First-principles data

HSE gives the tetragonal Mg-Cu-Zn compound MgCu<sub>2</sub>Zn<sub>4</sub>(100) surface [I4/mmm] (9.5 Å film) (remark: doubtful) a density of states within about 0.2 eV of the Fermi level of 0.193 states/eV per atom.
HSE predicts that Y2GaAl4Si [Amm2] (+1.5% biaxial strain in the (001) plane, other dimensions held) has a density of states within about 0.2 eV of the Fermi level of 0.199 states/eV per atom and a mean in-plane stress, positive in tension of 2.231 GPa.
BLYP gives orthorhombic molybdenum germanide MoGe [Pnma] a density of states within about 0.2 eV of the Fermi level of 0.348 states/eV per atom.
r²SCAN gives tetragonal barium yttrium cobalt oxide BaYCo<sub>2</sub>O<sub>5</sub> [P4/mmm] (spins alternating (001) planes) a density of states within about 0.2 eV of the Fermi level of 0.624 states/eV per atom and a largest spin moment on one atom of 2.317 μB.
LDA predicts that trigonal mercury copper selenide HgCuSe<sub>2</sub> [P3m1] has a density of states within about 0.2 eV of the Fermi level of 0.593 states/eV per atom.
r²SCAN predicts that tetragonal barium iridium silver carbide Ba<sub>2</sub>IrAgC [P4/mmm] has a density of states within about 0.2 eV of the Fermi level of 0.435 states/eV per atom, a Drude plasma energy (mean over directions) of 3.882 eV, a Drude plasma energy (in the basal plane) of 2.389 eV, a Drude plasma energy (along c) of 5.815 eV, a resistivity times mean free path, ρλ (mean over directions) of 19.36 10⁻¹⁶ Ω m² and a resistivity times mean free path, ρλ (in the basal plane) of 40.82 10⁻¹⁶ Ω m².
r²SCAN gives LaIrAl6 [P4/mmm] a density of states within about 0.2 eV of the Fermi level of 0.336 states/eV per atom.
rVV10 predicts that hexagonal VMoSe<sub>2</sub>Te<sub>2</sub> [P-6m2] has a density of states within about 0.2 eV of the Fermi level of 0.258 states/eV per atom, a spin polarisation near the Fermi level of -3.46 %, a shear modulus (Hill average) of 20.67 GPa, a Young's modulus (Hill average) of 52.79 GPa, an elastic constant C11 of 100.1 GPa and an elastic constant C12 of 39.79 GPa.
r2SCAN+rVV10 predicts that 3R-TaS2 [R3m] has a density of states within about 0.2 eV of the Fermi level of 0.744 states/eV per atom and a mean Fermi velocity of 2.707 10⁵ m/s.
optB86b-vdW gives monoclinic In<sub>3</sub>SbS<sub>3</sub> [Cm] a density of states within about 0.2 eV of the Fermi level of 0.045 states/eV per atom.
r²SCAN predicts that monoclinic calcium ruthenium rhodium oxide Ca<sub>2</sub>RuRhO<sub>6</sub> [C2/m] has a density of states within about 0.2 eV of the Fermi level of 0.618 states/eV per atom and a largest spin moment on one atom of 0.000 μB.
HISS gives the orthorhombic Ta-Pd compound Ta<sub>4</sub>Pd(010) surface [Fmmm] (9.0 Å film) a density of states within about 0.2 eV of the Fermi level of 0.789 states/eV per atom.
r2SCAN+rVV10 gives Cu4Si [I4/m] a density of states within about 0.2 eV of the Fermi level of 0.244 states/eV per atom.
r²SCAN gives cubic Co-Ga compound Co<sub>3</sub>Ga [Fm-3m] (remark: doubtful) a density of states within about 0.2 eV of the Fermi level of 0.789 states/eV per atom, a mean Fermi velocity of 3.381 10⁵ m/s, a spin polarisation near the Fermi level of -62.36 % and a largest spin moment on one atom of 2.106 μB.
GGA-PBEsol predicts that the cubic rhodium gallium antimonide RhGaSb(110) surface [F-43m] (10.8 Å film) has a density of states within about 0.2 eV of the Fermi level of 0.481 states/eV per atom.
mBEEF predicts that tetragonal hafnium zirconium niobium germanide HfZrNb<sub>2</sub>Ge<sub>2</sub> [I4mm] has a density of states within about 0.2 eV of the Fermi level of 0.468 states/eV per atom.